First-principles data

At the r2SCAN level, Hf2TiAu (space group P4/mmm) shows a real dielectric function ε1(633 nm) of -11 and an ε″(633 nm) of 31.

At the r²SCAN+rVV10 level, rhombohedral Y8Ge3CTe4 (space group R-3m) shows a real dielectric function ε1(633 nm) of 6.6 and an ε″(633 nm) of 11.